DFT results

orthorhombic YSBr [Pmmn, orthorhombic], temperature: 300
functional: r²SCAN+rVV10
largest principal value of the lattice thermal conductivity tensor at 300 K from r²SCAN with van der Waals interactions: 5.4 W/(m K)
isotropic average of the lattice thermal conductivity tensor at 300 K without isotopic disorder (phonon Boltzmann equation, r2SCAN meta-GGA): 3.60 W/(m K)
fractional four-phonon contribution to the inverse lifetime of heat-carrying phonons at 300 K from Boltzmann transport theory at the r2SCAN level: 23 %
phonon mean free path at 50% cumulative lattice thermal conductivity at 300 K (BTE, r2SCAN): 12.0 nm